HSE06 hybrid DFT predicts that TlFe(SO4)2 (R-3) has a magnitude of the largest Fe magnetic moment within atomic spheres of 4.12 μB. r2SCAN meta-GGA gives Fe4RuIr5 (P4/mmm) a ΔE_f of -0.1 eV/atom. r2SCAN meta-GGA gives the 119Sn Mössbauer spectrum of V12MoSn3 (Pmmm) a mean IS (vs. CaSnO3 or SnO2) of 1.46 mm/s. r²SCAN+rVV10 predicts that Fm-3m LiH(100) on R-3m LiCoO2(0001), fit 3 has a separation work of 0.765 J m⁻², a minimum interfacial distance of 1.74 angstrom and a dipole potential step across the interface of 2.51 eV. r²SCAN+rVV10 predicts that Ag(001) on W2C(101) (ζ-Fe2N structure) has an ideal work of separation (W_sep) of 2.67 J m⁻², a work of adhesion (capped at twice the metal surface energy) of 2.59 J m⁻², a contact angle (CA) of 0 deg and an equilibrium interface separation d_eq of 1.93 angstrom. r²SCAN with spin–orbit coupling gives positive charge carriers (holes) in rhombohedral Ag3MoO3F3 (R3, rhombohedral) a S (300 K, doping 1e+18 cm⁻³) of 713 μV K⁻¹, a S (300 K, doping 1e+19 cm⁻³) of 514 μV K⁻¹, a S (300 K, doping 1e+20 cm⁻³) of 317 μV K⁻¹ and a S (300 K, doping 1e+21 cm⁻³) of 133 μV K⁻¹. HSE06 hybrid DFT predicts that rhombohedral Na2NpI6 (R-3, rhombohedral) has a calculated minimum direct energy gap of 2.37 eV. r²SCAN shifted to the HSE06 gap gives KNaPdH4 (I-4m2) a threshold energy for direct absorption of 1 per micrometer of 3.54 eV, a calculated energy difference ΔE (absorption onset minus band gap) of 0.01 eV, a threshold energy for direct absorption of 10 per micrometer of 4.20 eV, a direct absorption coefficient at 589 nm of 0.00 per μm and a limiting efficiency of a 0.5-micrometre-thick solar cell based on the direct absorption spectrum of 1.1 %. r2SCAN meta-GGA gives Pt (P63/mmc) a density of 21.14 g cm⁻³, a signed distance to the hull of all other phases (positive above) of 23 meV per atom, a cohesive energy (E_coh) of 5.66 eV/atom and a total density of states (TDOS) at E_F of 1.78 per eV per atom. Experiment gives Pt (Fm-3m) a cohesive energy of 5.859 eV per atom (atomisation enthalpy). Experiment gives Pt (native platinum, Fm-3m) a density of 21.45 g/cm³. r²SCAN+rVV10 predicts that amorphous SiO2–Al2O3–B2O3 (75 mol% SiO2, 16.9 mol% Al2O3, 8.1 mol% B2O3) (remark: a learned potential made the glass) has a Cahill-Watson-Pohl minimum thermal conductivity at T = 300 K of 1.1 W/(m·K), a κ_min (Cahill-Pohl, high-T limit) of 1.3 W/(m·K), a speed of sound (longitudinal) of 6.06 km s⁻¹ and a shear wave speed of 3.49 km s⁻¹. MACE-MPA-0 (machine-learned potential) predicts that orthorhombic MoWRu4Ni4 (Amm2, orthorhombic) has an isotropic aggregate V_S of 2.918 km s⁻¹ and a Debye temperature (elastic) of 411.5 K. r2SCAN meta-GGA gives tetragonal Ba2Pt3AuIn4 (P-4m2, tetragonal) a mean Bader charge on barium atoms of 1.34 e, a mean Bader charge on platinum atoms of -1.28 e, a mean Bader charge on gold atoms of -0.86 e and a mean Bader charge on indium atoms of 0.51 e. r²SCAN with HSE06 band edges gives K at the Ba position in monoclinic Ba2Sn3O8 (C2/m, monoclinic) a zero-phonon transition energy for electron capture by the q = 0 defect of 2.70 eV, a relaxation energy for electron capture in charge state 0 of 1.22 eV, an average phonon energy for electron capture in charge state 0 of 51 meV, a lower bound to the Huang-Rhys S factor for electron capture at a centre in charge state 0 of 24.0, a classical electron capture barrier ΔE_b (initial charge 0) of 0.45 eV and a PL peak position for radiative electron capture by the 0 charge state of 1.49 eV. r2SCAN meta-GGA predicts that tetragonal La2CoIn (P4/mmm, tetragonal) has an In 5s PDOS per atom integrated over occupied states of 1.2, a centroid of the occupied In 5s PDOS (E_F = 0) of -5.29 eV, an In 5p PDOS per atom integrated over occupied states of 2.0 and a centroid of the occupied In 5p PDOS (E_F = 0) of -1.47 eV. DD-PBE0 predicts that orthorhombic ZnTa2O6 (Imm2, orthorhombic) has a calculated minimum direct band gap of 4.800 eV. Measurements on ZnTa2O6 (Pbcn) find a band gap of 4.36 eV. r2SCAN meta-GGA gives V3SiC (Cmcm) an average on-site IFC (V) of 238 N/m, an average on-site IFC (Si) of 226 N/m and an average on-site IFC (C) of 286 N/m. r2SCAN meta-GGA gives a configurationally random alloy of Ni3Ge0.25Ga0.75 (Pm-3m, cubic) an average magnitude of the local Ni spin moment (atomic spheres) of 0.33 μB. HSE06 hybrid DFT predicts that tetragonal CdY2Ag (P4/mmm, tetragonal) (ε_biax = +1.2% in the (001) plane) has a lowest zone-center optical phonon frequency (negative if imaginary) of 70.44 cm-1. r²SCAN+rVV10 gives trigonal Nb3TeBr4Cl3 (P3m1, trigonal) a calculated minimum direct energy gap of 0.92 eV and a calculated electronic band gap E_g with SOC included of 0.92 eV. r²SCAN+rVV10 and r²SCAN gives orthorhombic Sr2ZnAsP (Cmc21, orthorhombic) (remark: signs depend on the cell's orientation) a piezoelectric stress coefficient e15 of -0.10 C/m², a piezoelectric stress coefficient e24 of -0.68 C/m², a piezoelectric stress coefficient e31 of 0.07 C/m², a piezoelectric stress coefficient e32 of -1.52 C/m² and a piezoelectric stress coefficient e33 of 0.96 C/m². r2SCAN meta-GGA predicts that the (011) surface plane of orthorhombic CoNi2 (Immm, orthorhombic) (half a plane of Co termination above Ni) has a mean of the two principal surface stresses (tension positive) of 1.3 N/m. r2SCAN meta-GGA gives tetragonal Sr2ZrPt4Ga3 (P-4m2, tetragonal) a magnitude of the Zr quadrupole coupling constant of 22.2 MHz and a highest nuclear quadrupole resonance frequency of zirconium of 6.67 MHz. r2SCAN meta-GGA predicts that CrPt12Sn3 (P4/mmm) has a volume magnetization μ_0M of 0.15 T and a spin polarisation P(E_F) of 51 %. r2SCAN meta-GGA predicts that tetragonal Ba2AgAl3Sn4 (P-4m2, tetragonal) has a ΔE_f of -0.4 eV/atom. r2SCAN meta-GGA predicts that Ti2Au2In (P4/mbm) has a Ti 3d PDOS per atom integrated over occupied states of 2.9, a centroid of the occupied Ti 3d PDOS (E_F = 0) of -2.02 eV, an Au 5d PDOS per atom integrated over occupied states of 9.5, a centroid of the occupied Au 5d PDOS (E_F = 0) of -5.72 eV, an In 5s PDOS per atom integrated over occupied states of 1.2 and a centroid of the occupied In 5s PDOS (E_F = 0) of -6.30 eV. HSE06 hybrid DFT gives rhombohedral K4CeBi3S8 (R-3m, rhombohedral) a calculated bandgap of 2.4 eV. DFT-LDA gives monoclinic ordered PtSi0.75Ge0.25 (Pm, monoclinic) a calculated bandgap of 0.0 eV. r2SCAN meta-GGA predicts that tetragonal MgFe2RuC (P4/mmm, tetragonal) has a bulk elastic modulus of 169 GPa. r2SCAN meta-GGA gives NbFeGe (Pnma) a G of 84 GPa and an elastic modulus of 216 GPa. r²SCAN+rVV10 gives trigonal HfSeTe (P-3m1, trigonal) a lowest zone-center optical phonon frequency (negative if imaginary) of 20.43 cm-1. HSE06 with spin–orbit coupling gives Mo3Te2S4 (P3m1) an undoped electrical conductivity over relaxation time along the a axis at 300 K of 47 ×10¹⁸ per Ω m s, an undoped electrical conductivity over relaxation time along the a axis at 600 K of 47 ×10¹⁸ per Ω m s and an undoped electrical conductivity over relaxation time along the a axis at 900 K of 49 ×10¹⁸ per Ω m s. r²SCAN+rVV10 gives tetragonal CaSb3O4Br3 (I4mm, tetragonal) an effective mass of electrons of 0.36 m₀.